RbKNaSb in P63mc by DFT (PBEsol) => unit cell volume (8 atoms) 307.1 Å³, volume per atom 38.38 Å³
orthorhombic tin(II) selenide in Pnma, orthorhombic by vdW-DF3-opt2 => unit cell volume (8 atoms) 216.2 Å³, volume per atom 27.02 Å³
Hf5Zn in P-62m, hexagonal by r2SCAN meta-GGA => unit cell volume (6 atoms) 125.8 Å³, volume per atom 20.96 Å³
Co6Pd in C2/m, monoclinic by PET-OMat-S (machine-learned potential) => unit cell volume (14 atoms) 162.1 Å³
AuGaO2 in R-3m, rhombohedral by r2SCAN meta-GGA => unit cell volume (hexagonal axes, Z = 3) 144.3 Å³, volume per atom 12.03 Å³
HfIr2 in Cmmm, orthorhombic by r2SCAN meta-GGA => unit cell volume 191.6 Å³, number of atoms in the cell 12
Cs2ZnSi in Cmcm by r2SCAN meta-GGA => unit cell volume 609.6 Å³, number of formula units Z 4
CuPt-ordered GaAlAs2 by AM05 => unit cell volume (hexagonal axes, 12 atoms) 278.1 Å³, volume per atom 23.18 Å³
TaOsTe4 in Pmn21, orthorhombic by r2SCAN+rVV10 => unit cell volume (Z = 4) 626.9 Å³, volume per atom 26.12 Å³
CsNbCl6 in R-3m by DFT (PBEsol) => unit cell volume (hexagonal axes) 758.1 Å³, number of atoms in the cell 24
MgCdGeSe4 in I-4 by r2SCAN meta-GGA => unit cell volume (14 atoms) 374.6 Å³
CaZnGe in P63/mmc by DFT (PBEsol) => unit cell volume (6 atoms) 125.8 Å³
HfZrTiN3 in P3m1 by PET-OMat-S (machine-learned potential) => unit cell volume 67.06 Å³, number of formula units Z 1
scheelite-type zirconium orthogermanate by PET-OMAD-S (machine-learned potential) => unit cell volume (Z = 4) 249.3 Å³, volume per atom 10.39 Å³
CsTlInNbTe4 in I222, orthorhombic by PET-OMat-S+D3(BJ) (machine-learned potential) => unit cell volume 598.6 Å³, number of formula units Z 2
LiLa3HfTiO9 in P3c1 by r2SCAN meta-GGA => unit cell volume 386.7 Å³, number of formula units Z 2
Hg4SSe2Te in P2/m by r2SCAN meta-GGA => unit cell volume 193.4 Å³, number of atoms in the cell 8
Cs2PtSSe in Imm2 by DFT-LDA => unit cell volume (Z = 2) 282.2 Å³
AgGaSi3H2Br3 in C2/m, monoclinic by r2SCAN meta-GGA => unit cell volume 885.2 Å³, number of atoms in the cell 40
Y3Sc2 in R-3m by r2SCAN meta-GGA => unit cell volume (hexagonal axes, 15 atoms) 453.4 Å³
Pt4In3Ge in I4/mmm, tetragonal by HSE06 hybrid DFT => unit cell volume (Z = 2) 275.9 Å³
Cu2ZnSiTe4 in I-4, tetragonal by DFT (PBEsol) => unit cell volume 415.2 Å³, number of atoms in the cell 16, volume per atom 25.95 Å³
L21 TbPd2Sn by r2SCAN meta-GGA => unit cell volume (16 atoms) 309.0 Å³
SrCaCdAsP in Cmc21, orthorhombic by r2SCAN+rVV10 => unit cell volume 507.4 Å³, number of atoms in the cell 20